Q: What does PBEsol give for triclinic Mg3ZnGe2Si2O12 in P1?
A: The unit cell volume is 211.9 Å³ and the number of formula units Z is 1.

Task: estimate the PBEsol result for monoclinic Mg4Mn3CdS4Te4 in Cm.
Answer: unit cell volume 853.3 Å³, number of formula units Z 2 and volume per atom 26.66 Å³

Q: What does PBEsol give for ZrTiSi2 in Pmc21?
A: The unit cell volume is 255.4 Å³ and the number of formula units Z is 4.

Task: estimate the PBEsol result for rhombohedral Sr8InN4 in R-3m.
Answer: unit cell volume (hexagonal axes) 1181 Å³ and number of formula units Z 3

Task: estimate the r2SCAN result for rhombohedral Mg2Ti5C3 in R-3m.
Answer: unit cell volume (hexagonal axes, 30 atoms) 432.6 Å³ and volume per atom 14.42 Å³

Task: estimate the r²SCAN+rVV10 result for trigonal Cs3KMo2S8 in P-3m1.
Answer: unit cell volume (14 atoms) 462.4 Å³

Task: estimate the PBEsol result for tetragonal LuScP2O8 in I-4m2.
Answer: unit cell volume (24 atoms) 263.4 Å³

Q: What does r2SCAN give for rhombohedral CaZn3S2Se2 in R3m?
A: The unit cell volume (hexagonal axes, 24 atoms) is 565.5 Å³.

Task: estimate the r²SCAN+rVV10 result for trigonal CoNbTe2 in P3m1.
Answer: unit cell volume 94.80 Å³ and number of atoms in the cell 4

Task: estimate the PBE result for rhombohedral ordered SnS0.5Se0.5 in R-3m.
Answer: unit cell volume (hexagonal axes, 12 atoms) 321.0 Å³

Task: estimate the PBEsol result for tetragonal SnGe2O3 in I4/mmm.
Answer: unit cell volume 204.0 Å³ and number of atoms in the cell 12

Q: What does r2SCAN give for rhombohedral GeSi9 in R3m?
A: The unit cell volume (hexagonal axes) is 611.7 Å³ and the number of formula units Z is 3.